HISS run on tetragonal bilayer strontium ruthenate finished: magnetic moment = 4.00 μB/formula unit